First-principles data

formula, symmetry, theory, result
LaAu2GaAl, #129, DFT (r2SCAN), bare intraband plasma frequency ħω_p 5.05 eV; lowest bare plasma energy over all polarisations 4.59 eV; lowest-energy plasmon 11.91 eV; LSPR quality factor −ε′/ε″ (λ = 633 nm) 0.13; solar energy absorption of an opaque layer 39 %; luminous transmittance of a 10 nm thick film 28 %
Ca4Ga2Al, #166, DFT (r2SCAN), bare intraband plasma frequency ħω_p 3.06 eV; lowest bare plasma energy over all polarisations 2.66 eV; lowest-energy plasmon 11.11 eV; LSPR quality factor −ε′/ε″ (λ = 633 nm) 0.23; solar energy absorption of an opaque layer 41 %; luminous transmittance of a 10 nm thick film 28 %
LaNiO3, #140, r2SCAN+U, bare intraband plasma frequency ħω_p 3.06 eV; lowest bare plasma energy over all polarisations 2.90 eV; lowest-energy plasmon 10.77 eV; solar energy absorption of an opaque layer 70 %; luminous transmittance of a 10 nm thick film 74 %; width of the energy range where the principal components of Re ε differ in sign 0.00 eV
Mg4In3, #139, DFT (r2SCAN), bare intraband plasma frequency ħω_p 7.64 eV; lowest bare plasma energy over all polarisations 6.32 eV; lowest-energy plasmon 11.26 eV; LSPR quality factor −ε′/ε″ (λ = 633 nm) 1.8; solar energy absorption of an opaque layer 14 %; luminous transmittance of a 10 nm thick film 16 %